{"compound": "Ti2CGe MAX phase", "system": "-1.5% strain applied along the [0001] axis", "method": "DFT (r2SCAN)", "V/N [Å³ per atom]": 13.2}